compound & space group & system & functional & median free path (heat carriers) [nm] & median speed (heat carriers) [km/s] & median lifetime (heat carriers) [ps] \\
\hline
orthorhombic Bi₂MnRuO₈ & #65 & 600 K & r2SCAN+U & 12 & 3.0 & 3.9 \\
M'-YTaO₄ & - & 600 K & DFT (r2SCAN) & 8.6 & 2.9 & 2.9 \\
rhombohedral MgZr(BO₃)₂ & #148 & 600 K & DFT (r2SCAN) & 12 & 3.9 & 2.7 \\
SrCa3Te4 & Cmmm & at 300 K & r2SCAN+rVV10 & 50 & 2.0 & 23 \\